Computed values

BLYP run on BaNiSe2O8 (space group R-3, no. 148) finished: magnetic moment = 0.17 Bohr magnetons per atom
r2SCAN run on FeRuIr2 (space group P4/mmm) finished: magnetic moment = 0.00 Bohr magnetons per atom
r2SCAN run on MgIn2Ga (space group R-3m, no. 166) finished: magnetic moment = 0.00 Bohr magnetons per atom
r2SCAN run on VWCo6 (space group P-6m2, no. 187) finished: magnetic moment = 0.36 Bohr magnetons per atom
r2SCAN run on Zr3Fe3NiGe2 (space group P-62m, no. 189) finished: magnetic moment = 0.82 Bohr magnetons per atom
r2SCAN run on Na3Np4O12 (space group C2/c, no. 15) finished: magnetic moment = 0.00 Bohr magnetons per atom
HSE06 run on ScCrTeO6 (space group P-31c, no. 163) finished: magnetic moment = 0.00 Bohr magnetons per atom
r2SCAN run on LuYCl6 (space group R-3) finished: magnetic moment = 0.00 Bohr magnetons per atom